formula; symmetry; case; functional; remark; result; experiment
RbKZn2Br6; C2/c; -; r2SCAN+rVV10; -; "average Rb Bader charge 0.87 e; average K Bader charge 0.86 e; average Zn Bader charge 0.99 e; average Br Bader charge -0.62 e"; -
SrSnSi3O9; P-6c2; Si vacancy; r2SCAN with HSE06 band edges; -; "ε(−/2−) − E_v 3.12 eV; E_c − ε(−/2−) 2.61 eV; ε(2−/3−) − E_v 4.35 eV; E_c − ε(2−/3−) 1.38 eV; ε(3−/4−) − E_v 4.80 eV; E_c − ε(3−/4−) 0.93 eV"; -
Ca2SnO4; Pbam, No. 55; Ir_Sn defect, 1-in-4 replacement; r2SCANh; doubtful; computed largest spacing between adjacent energy levels near the Fermi level 1.442 eV; undoped Ca2SnO4 (Pbam): band gap 5.05 eV
Ca2Cu5Al5; Pmmm; -; r²SCAN; -; "λ 0.33; percentage of the electron-phonon coupling constant λ from the three lowest branches 15 %; superconducting T_c 0.00 K; anisotropic T_c 0.00 K; renormalized Sommerfeld coefficient γ_0(1 + λ_ep) 14 mJ/(K² mol of formula units); N_↑(E_F) + N_↓(E_F) 0.38 per eV per atom"; -